Computed values

Calculations on Mg2Ti2Ir3 (R-3m) with r2SCAN yield a mean interband ε2 from 800 to 2500 nm of 38.